Computed values

Task: estimate the r²SCAN result for Lu2VAsO8 (I-4m2).
Answer: conventional cell volume (24 atoms) 303.9 Å³ and volume per atom 12.66 Å³

Task: estimate the r²SCAN result for Föppl-structure lithium peroxide.
Answer: conventional cell volume (8 atoms) 63.29 Å³ and volume per atom 7.911 Å³

Q: What does HSEsol+SOC give for monoclinic Be1 Mg2 S3 (Cc)?
A: The conventional cell volume is 461.0 Å³ and the number of formula units Z is 4.

Q: What does PET-MAD-S 1.6 (machine-learned potential) give for MgZnO2 (P3m1)?
A: The conventional cell volume is 141.7 Å³, the number of formula units Z is 3 and the volume per atom is 11.81 Å³.

Q: What does r²SCAN+rVV10 give for rhombohedral scandium aluminate (ScAlO3) (R-3)?
A: The conventional cell volume (hexagonal axes) is 298.8 Å³ and the number of formula units Z is 6.

Task: estimate the r²SCAN+D4 result for monoclinic dichlorine tetroxide (Cl2O4) (P21/m).
Answer: conventional cell volume 211.3 Å³ and number of atoms in the cell 12

Task: estimate the SOGGA11 result for hexagonal Al3 Fe1 Zr2 (P63/mmc) (remark: not the ground state).
Answer: conventional cell volume (12 atoms) 204.4 Å³ and volume per atom 17.03 Å³

Task: estimate the r²SCAN result for tetragonal digallium pentatelluride (Ga2Te5) (I4/m).
Answer: conventional cell volume 458.3 Å³, number of formula units Z 2 and volume per atom 32.74 Å³

Q: What does HSE06 give for triclinic Br1 Ca1 I5 In2 Pb1 (P1)?
A: The conventional cell volume (Z = 1) is 443.4 Å³.

Q: What does r²SCAN+rVV10 give for monoclinic Cl8 La1 Na1 Pb2 (P2/m)?
A: The conventional cell volume is 365.9 Å³, the number of atoms in the cell is 12 and the volume per atom is 30.49 Å³.

Task: estimate the r²SCAN result for tetragonal Ag1 Bi3 Ca2 Ni4 (P-4m2).
Answer: conventional cell volume (Z = 1) 205.2 Å³

Q: What does Stillinger-Weber (force field) give for orthorhombic Cd1 Hg2 S2 Se1 (Cmc21)?
A: The conventional cell volume is 623.1 Å³ and the number of formula units Z is 4.

Task: estimate the r²SCAN+rVV10 result for orthorhombic As1 Ba2 K1 O5 (Immm).
Answer: conventional cell volume (Z = 2) 285.5 Å³

Q: What does PET-OMat-S (machine-learned potential) give for rhombohedral Al3 As1 In1 Sb3 (R3m)?
A: The conventional cell volume (hexagonal axes) is 717.3 Å³ and the number of formula units Z is 3.

Q: What does GGA-PBE give for hexagonal erbium disilicide?
A: The conventional cell volume (Z = 1) is 56.16 Å³.

Task: estimate the LDA result for layered perovskite strontium pyroniobate (Cmc21).
Answer: conventional cell volume 584.3 Å³ and number of formula units Z 4

Q: What does MACE-MPA-0 (machine-learned potential) give for Sn2Sb2Te3Se2 (Cm)?
A: The conventional cell volume is 592.5 Å³, the number of atoms in the cell is 18 and the volume per atom is 32.92 Å³.

Q: What does HSE06 give for TaNb5Si2 (P-4m2)?
A: The conventional cell volume is 131.5 Å³ and the number of formula units Z is 1.

Task: estimate the r²SCANh result for tetragonal Be1 Mg1 S2 (I-42d).
Answer: conventional cell volume (Z = 4) 289.3 Å³

Q: What does r²SCAN+rVV10 give for monoclinic C2 K1 Pt1 Rb1 (P21/m)?
A: The conventional cell volume (10 atoms) is 244.0 Å³.

Task: estimate the r²SCAN result for hexagonal Ge2 In3 Ni1 Y3 (P-62m).
Answer: conventional cell volume (9 atoms) 194.5 Å³

Q: What does GFN1-xTB (tight binding) give for hexagonal S8 Ta1 W3 (P-6m2)?
A: The conventional cell volume is 203.9 Å³ and the number of atoms in the cell is 12.

Task: estimate the GGA-PBE result for tetragonal Ge3 Si2 Sn1 (I-4m2).
Answer: conventional cell volume 293.1 Å³ and number of formula units Z 2

Task: estimate the PET-OMat-S (machine-learned potential) result for Ni2AuCuSn4 (P-3m1).
Answer: conventional cell volume 153.3 Å³ and number of atoms in the cell 8